## orthorhombic CrPd4Ag (Pmmm)
r²SCAN results
smallest palladium–palladium separation d_min: 2.68 angstrom
minimum chromium–palladium bond distance d_min: 2.72 angstrom
smallest silver–silver separation d_min: 2.80 angstrom

## cubic AgPtO3 (Fd-3m)
r²SCAN results
minimum platinum–oxygen bond distance d_min: 1.97 angstrom
minimum silver–oxygen bond distance d_min: 2.42 angstrom

## tetragonal HgGeSb2 (I-42d)
r2SCAN+rVV10 results
minimum germanium–antimony bond distance d_min: 2.66 angstrom
minimum mercury–antimony bond distance d_min: 2.79 angstrom

## tetragonal Hf2FeIr9 (P4/mmm)
r²SCAN results
minimum iron–iridium bond distance d_min: 2.69 angstrom
smallest iridium–iridium separation d_min: 2.69 angstrom
minimum hafnium–iridium bond distance d_min: 2.76 angstrom